Calculated properties

CoSi (Pnma), +1% uniaxial strain along [010], other dimensions held by PBEsol => DOS within ~0.2 eV of E_F 0.604 states/eV per atom, energy difference ΔE with respect to the unstrained lattice 0.720 meV per atom, axial stress under uniaxial loading (tensile positive) 2.023 GPa
AgCuSe6 (C2/m, no. 12), -2% biaxial strain in the (100) plane by r2SCAN+rVV10 => DOS within ~0.2 eV of E_F 0.348 states/eV per atom, energy difference ΔE with respect to the unstrained lattice 3.318 meV per atom, ⟨σ_∥⟩ (tension positive) -1.032 GPa
L10 AuCu, -4.5% biaxial strain in the (100) plane by r2SCAN+SOC => DOS within ~0.2 eV of E_F 0.250 states/eV per atom, Fermi-surface average of v_F 11.79 10⁵ m/s, ⟨σ_∥⟩ (tension positive) -3.385 GPa
MoVSi (P4/nmm, no. 129) by LDA => DOS within ~0.2 eV of E_F 0.685 states/eV per atom
Li2CuAs (P63/mmc, no. 194) by vdW-DF3-opt1 => DOS within ~0.2 eV of E_F 0.081 states/eV per atom
niobium(IV) sulfide (P-6m2, no. 187), at 4 GPa by GFN1-xTB (tight binding) (remark: doubtful: it relaxed to a cell whose proportions differ from the given one's by over 8%) => DOS within ~0.2 eV of E_F 0.892 states/eV per atom, Fermi-surface average of v_F 2.309 10⁵ m/s
CaY3, (0001) film, about 11 Å thick ({0001} on the underlying hexagonal axes), with La for the outermost Ca by LDA => DOS within ~0.2 eV of E_F 1.986 states/eV per atom
ScHfAu2 (I4/mmm), on the lattice of ScHfIr2 by vdW-DF3-opt2 => DOS within ~0.2 eV of E_F 0.912 states/eV per atom, Fermi-surface average of v_F 4.580 10⁵ m/s
CaAuIn (Pnma, no. 62), (100) surface, 14.6 Å film by r2SCAN => DOS within ~0.2 eV of E_F 0.466 states/eV per atom
PtAuAg2 (R-3m, no. 166), +2.4% uniaxial strain along [0001] by r2SCAN => DOS within ~0.2 eV of E_F 0.331 states/eV per atom, Fermi-surface average of v_F 10.10 10⁵ m/s, axial stress under uniaxial loading (tensile positive) 3.307 GPa
Ti6O (P-31m, no. 162), +1% biaxial strain in the (11-20) plane by r2SCAN => DOS within ~0.2 eV of E_F 0.718 states/eV per atom, energy difference ΔE with respect to the unstrained lattice 2.399 meV per atom, ⟨σ_∥⟩ (tension positive) 2.362 GPa
Sc2Cu3In2 (R-3m, no. 166) by r2SCAN+SOC => DOS within ~0.2 eV of E_F 0.612 states/eV per atom
Mg3ZnAl (C2/m, no. 12), (001) surface, 8.3 Å film by LDA => DOS within ~0.2 eV of E_F 0.388 states/eV per atom
Ag3CuIn (Pnma, no. 62), (100) surface, 3.5 Å film by r2SCAN+D3(BJ)-ATM => DOS within ~0.2 eV of E_F 0.437 states/eV per atom
Au4Zn2Al (I4/mmm, no. 139), +2.4% biaxial strain in the (001) plane by LDA => DOS within ~0.2 eV of E_F 0.302 states/eV per atom
YScAu (I4mm) by PBEsol => DOS within ~0.2 eV of E_F 1.732 states/eV per atom, Fermi-surface average of v_F 2.013 10⁵ m/s, G_Hill 24.49 GPa, Young's modulus E in the Hill approximation 65.43 GPa, c11 92.78 GPa, c12 62.05 GPa